DFT results

Crystal, Symmetry, Theory, Remark, Result
rhombohedral La3Ir7Cu2, "R-3m, rhombohedral", r²SCAN, -, unit cell volume (hexagonal axes) 644.4 Å³; number of formula units Z 3; volume per atom 17.90 Å³
hexagonal Ca4OCl6, "P6_3mc, hexagonal", r²SCAN+rVV10, -, unit cell volume (22 atoms) 477.6 Å³
rhombohedral In2Ga3P5, "R3m, rhombohedral", GFN1-xTB (tight binding), -, "unit cell volume (hexagonal axes, 30 atoms) 711.1 Å³; volume per atom 23.70 Å³"
tetragonal Li3Cd28VSe32, "P-42m, tetragonal", r²SCAN+rVV10, -, unit cell volume 1779 Å³; number of atoms in the cell 64
cubic Pb2AlTaO6, "Fm-3m, cubic", PET-OMAD-S (machine-learned potential), -, unit cell volume 479.6 Å³; number of formula units Z 4; volume per atom 11.99 Å³
orthorhombic CoMo3, "Immm, orthorhombic", GGA-PBEsol, not the ground state, unit cell volume (Z = 2) 113.7 Å³
monoclinic K2YBiTe4, "P2/m, monoclinic", vdW-DF-C09, -, unit cell volume 282.6 Å³; number of formula units Z 1
orthorhombic TiZn5, "Cmmm, orthorhombic", PET-MAD-S 1.6 (machine-learned potential), -, unit cell volume (Z = 2) 173.8 Å³; volume per atom 14.48 Å³
Mg4As2S, P-6m2, PET-OMat-S (machine-learned potential), -, unit cell volume 187.1 Å³; number of formula units Z 1; volume per atom 26.72 Å³
cubic Rh2FeGa, "Fm-3m, cubic", r²SCAN, -, unit cell volume 214.6 Å³; number of formula units Z 4
monoclinic PbHgSeTe, "P2/m, monoclinic", vdW-DF2, -, unit cell volume 268.8 Å³; number of atoms in the cell 8
trigonal Ag2GaAlO4, "P-3m1, trigonal", GGA-PBEsol, -, unit cell volume 91.51 Å³; number of atoms in the cell 8; volume per atom 11.44 Å³